Crystal, Symmetry, Functional, Remark, Result
Ni₃ZnAl₂, "P4/mmm, no. 123", PET-OMat-S (machine-learned potential), -, unit cell volume (Z = 1) 72.09 Å³
ZnSe, I-4m2, Stillinger-Weber (force field), -, unit-cell volume 91.13 Å³; number of formula units Z 2
NbMoS₂Se₂, "P3m1, no. 156", GFN1-xTB (tight binding), -, cell volume (Z = 1) 105.9 Å³; volume per atom 17.65 Å³
AlB2-type ScB₂, -, r²SCAN+D4, -, volume of the unit cell 29.82 Å³; number of atoms in the cell 3
Mg₂La₂N₂SO, "Pm, no. 6", MACE-MPA-0 (machine-learned potential), -, cell volume V 151.3 Å³; number of atoms in the cell 8; volume per atom 18.91 Å³
Fe₂RuPd, "P4/mmm, no. 123", GGA-PBE, not the ground state, unit-cell volume 52.68 Å³; number of atoms in the cell 4
PtAgCu₂, "Fm3̄m, no. 225", MACE-MPA-0 (machine-learned potential), -, unit cell volume 230.3 Å³; number of formula units Z 4; volume per atom 14.40 Å³
Mn₂TiNbO₆, "R3, no. 146", r²SCAN, -, "unit cell volume (hexagonal axes, 30 atoms) 332.4 Å³"
Mg₂GaAl₃O₈, "R3m, no. 160", HSE06, -, unit-cell volume (hexagonal axes) 401.1 Å³; number of atoms in the cell 42
MoCr₄Al, "F4̄3m, no. 216", PET-OMat-S (machine-learned potential), -, conventional cell volume (Z = 4) 309.7 Å³
Ir₃AsSe₇, "R3, no. 146", r²SCAN+rVV10, -, "conventional cell volume (hexagonal axes, 33 atoms) 638.9 Å³"
beta-CuCl, -, GFN1-xTB (tight binding), -, cell volume (4 atoms) 83.66 Å³; volume per atom 20.91 Å³
NiNb, "P2₁/m, no. 11", AM05, -, conventional cell volume 55.07 Å³; number of atoms in the cell 4; volume per atom 13.77 Å³
LiBiO₂, "Ibam, no. 72", r²SCAN+D3, -, conventional cell volume (32 atoms) 447.0 Å³
GeHf₂SiSb₂, "P4̄m2, no. 115", PET-OMat-S (machine-learned potential), -, volume of the unit cell 122.9 Å³; number of atoms in the cell 6; volume per atom 20.48 Å³
Zr2N, P-3m1, r²SCAN, -, cell volume 49.08 Å³; number of formula units Z 1